Computed values

compound & space group & functional & remark & CBM effective mass [mₑ] \\
\hline
Ac$_3$CmZr$_4$O$_{14}$ & No. 166 & DFT-r2SCAN & - & 0.91 \\
HfRuIBr5 & Cm & r2SCAN+D3(BJ) & doubtful & 1.09 \\
C$_8$H$_8$N$_2$O$_2$ & No. 2 & r2SCAN+rVV10 & - & 2.10 \\
TlNdTe$_2$ & No. 166 & r2SCAN+rVV10 & - & 0.57 \\
BaLaAlO$_4$ & No. 19 & DFT-r2SCAN & - & 2.80 \\
C$_{22}$H$_{16}$Cl$_4$CuS$_{18}$ & No. 2 & r2SCAN+rVV10 & - & 10.00 \\
La3Zn3Ge2SbO14 & P321 & DFT-r2SCAN & - & 0.48 \\
C$_7$H$_8$N$_4$S & No. 4 & r2SCAN+rVV10 & - & 6.60 \\